Calculated properties

Cs3KZn2Sn2 (Pm)
functional: r²SCAN
unit cell volume: 335.6 Å³
number of formula units Z: 1
volume per atom: 41.95 Å³

Li2Bi2O2SSe (P4mm)
functional: LDA
unit-cell volume (Z = 1): 130.0 Å³

C5SiN8 (I-4, no. 82)
functional: PET-OMat-S (machine-learned potential)
cell volume V: 212.0 Å³
number of atoms in the cell: 28
volume per atom: 7.572 Å³

1T-chromium ditelluride (P-3m1, no. 164)
functional: rev-vdW-DF2
conventional cell volume (3 atoms): 75.54 Å³

C6H8CuN6O8 (P21/c)
functional: r2SCAN+rVV10
conventional cell volume (58 atoms): 511.0 Å³

SnGeO4 (I-4, no. 82)
functional: HSE06
conventional cell volume: 235.2 Å³
number of formula units Z: 2

Sr4AsP11 (P1)
functional: HSE06
unit cell volume: 383.7 Å³
number of formula units Z: 1

SnNi2S3 (P-3m1, no. 164)
functional: HSE06
remark: doubtful
volume of the conventional unit cell (Z = 2): 222.2 Å³
volume per atom: 18.52 Å³

cubic perovskite strontium metasilicate
functional: r²SCAN
cell volume: 49.12 Å³
number of formula units Z: 1
volume per atom: 9.824 Å³

Cr2AgAu9 (P4/mmm)
functional: r²SCAN
cell volume (Z = 1): 206.2 Å³

Sr2Au3Bi (Fmmm, no. 69)
functional: r²SCAN
volume of the conventional unit cell (48 atoms): 1332 Å³
volume per atom: 27.76 Å³

Pb2SeTe (R-3m)
functional: PET-MAD-S 1.6 (machine-learned potential)
cell volume (hexagonal axes): 388.6 Å³
number of atoms in the cell: 12